BiAu$_{2}$Na$_{4}$Sb (space group Amm2, No. 38)
functional: r²SCAN + spin-orbit coupling
spin splitting ΔE$_{VB}$: 13 meV
α (VB spin splitting): 0.57 eV Å
spin-orbit-induced spin splitting in the conduction band: 0.00 meV
conduction band spin splitting parameter α$_{c}$: 0.06 eV Å

Ta$_{2}$Ac$_{3}$N$_{5}$S$_{2}$ (space group I4/mmm, No. 139)
functional: r²SCAN + spin-orbit coupling
spin splitting ΔE$_{VB}$: 0.00 meV
α (VB spin splitting): 0.00 eV Å
spin-orbit-induced spin splitting in the conduction band: 0.00 meV
conduction band spin splitting parameter α$_{c}$: 0.00 eV Å

MgCu$_{2}$K$_{2}$Cl$_{6}$ (space group C2/m, No. 12)
functional: r²SCAN + spin-orbit coupling
spin splitting ΔE$_{VB}$: 0.00 meV
α (VB spin splitting): 0.00 eV Å
spin-orbit-induced spin splitting in the conduction band: 0.00 meV
conduction band spin splitting parameter α$_{c}$: 0.00 eV Å

cubic perovskite RbZnF3 (space group Pm-3m)
functional: r²SCAN + spin-orbit coupling
spin splitting ΔE$_{VB}$: 0.00 meV
α (VB spin splitting): 0.00 eV Å
spin-orbit-induced spin splitting in the conduction band: 0.00 meV
conduction band spin splitting parameter α$_{c}$: 0.00 eV Å

Te2Br (space group Cm)
functional: r²SCAN + spin-orbit coupling
spin splitting ΔE$_{VB}$: 38 meV
α (VB spin splitting): 0.89 eV Å
spin-orbit-induced spin splitting in the conduction band: 130 meV

V$_{2}$Zn$_{3}$O$_{8}$ (space group C2/c, No. 15)
functional: r²SCAN + spin-orbit coupling
spin splitting ΔE$_{VB}$: 0.00 meV
α (VB spin splitting): 0.00 eV Å
spin-orbit-induced spin splitting in the conduction band: 0.00 meV
conduction band spin splitting parameter α$_{c}$: 0.00 eV Å

C$_{7}$H$_{3}$Cl$_{2}$N (space group C2/m, No. 12)
functional: r²SCAN + spin-orbit coupling
spin splitting ΔE$_{VB}$: 0.00 meV
α (VB spin splitting): 0.00 eV Å
spin-orbit-induced spin splitting in the conduction band: 0.00 meV
conduction band spin splitting parameter α$_{c}$: 0.00 eV Å

CeLi$_{2}$Rb$_{2}$S$_{4}$ (space group C2/m, No. 12)
functional: r²SCAN + spin-orbit coupling
spin splitting ΔE$_{VB}$: 0.00 meV
α (VB spin splitting): 0.00 eV Å
spin-orbit-induced spin splitting in the conduction band: 0.00 meV
conduction band spin splitting parameter α$_{c}$: 0.00 eV Å